First-principles data

- TaOBr2 in C2/m: HSE06+D3 total spin moment per formula unit 0.00 μB
- GeP3 in R-3m: r²SCAN+rVV10 total spin moment per formula unit 0.00 μB
- fluorite uranous oxide: vdW-DF3-opt2 total spin moment per formula unit 2.00 μB
- Nb2FeB2 in P4/mbm: DFT-PBEsol (remark: other calculations of this phase find no net moment) total spin moment per formula unit 1.70 μB